Computed values

AuPS4 (P-1), Au(i) defect, under the most favorable growth conditions for the defect | r²SCAN+rVV10 with HSE06 band edges (remark: further charges may be stable) | defect formation energy with EF halfway between the VBM and CBM: 0.60 eV
Cu3VSe4 (P-43m), interstitial Cu, in the growth that favours it most | r²SCAN with HSE06 band edges | defect formation energy with EF halfway between the VBM and CBM: 0.86 eV
ZnSnP14 (Pnma), P vacancy, site 8d at 0.14 0.05 0.12, in the growth that favours it most | r²SCAN with HSE06 band edges (remark: further charges may be stable) | defect formation energy with EF halfway between the VBM and CBM: 1.74 eV
SrBi2O6 (P-31m), Bi on Sr's site, in equilibrium with the phases into which the crystal would decompose | r²SCAN with HSE06 band edges | defect formation energy with EF halfway between the VBM and CBM: -0.46 eV
Sm(IO3)3 (P21/c), Mg on Sm's site, in equilibrium with the phases into which the crystal would decompose | r²SCAN with HSE06 band edges (remark: further charges may be stable) | defect formation energy with EF halfway between the VBM and CBM: 1.11 eV
ZnCaBaP2 (Cmc21), La(Ba) defect, under the most favorable growth conditions for the defect | r²SCAN+rVV10 with HSE06 band edges | defect formation energy with EF halfway between the VBM and CBM: 0.34 eV
Ge2SiAs3 (C2/m), H(i) defect, under the most favorable growth conditions for the defect | r²SCAN+rVV10 with HSE06 band edges | defect formation energy with EF halfway between the VBM and CBM: 1.78 eV
ZrHfCa2O6 (P21/c), v(Hf) defect, under the most favorable growth conditions for the defect | r²SCAN with HSE06 band edges | defect formation energy with EF halfway between the VBM and CBM: 2.70 eV
Sr2Si2Se5 (P21/c), Se vacancy, site 4e at 0.09 0.08 0.94, in the growth that favours it most | r²SCAN+rVV10 with HSE06 band edges (remark: further charges may be stable) | defect formation energy with EF halfway between the VBM and CBM: 1.35 eV
Cd3MgTe4 (I-42m), Co(Mg) defect, under the most favorable growth conditions for the defect | r²SCAN+rVV10 with HSE06 band edges | defect formation energy with EF halfway between the VBM and CBM: 0.45 eV
CsPrS2 (R-3m), Pr vacancy, in the growth that favours it most | r²SCAN+rVV10 with HSE06 band edges (remark: further charges may be stable) | defect formation energy with EF halfway between the VBM and CBM: 3.22 eV
gamma-InSe (R3m), N on Se's site, site 3a at 0 0 0.28, in the growth that favours it most | r²SCAN+rVV10 with HSE06 band edges | defect formation energy with EF halfway between the VBM and CBM: 2.31 eV
Y3BiO7 (P-1), interstitial Bi, in equilibrium with the phases into which the crystal would decompose | r²SCAN with HSE06 band edges (remark: further charges may be stable) | defect formation energy with EF halfway between the VBM and CBM: 4.75 eV
Cd3BeTe4 (I-42m), Cd vacancy, site 2a at 0 0 0, in the growth that favours it most | r²SCAN+rVV10 with HSE06 band edges | defect formation energy with EF halfway between the VBM and CBM: 0.67 eV
CdHgTe2 (Pmn21), v(Cd) defect, under the most favorable growth conditions for the defect | r²SCAN+rVV10 with HSE06 band edges | defect formation energy with EF halfway between the VBM and CBM: 1.09 eV
InBiBa2Se5 (Cmc21), v(Ba) defect, 4a site (0, 0.13, 0.37), most favorable growth conditions for the defect | r²SCAN+rVV10 with HSE06 band edges (remark: further charges may be stable) | defect formation energy with EF halfway between the VBM and CBM: 0.99 eV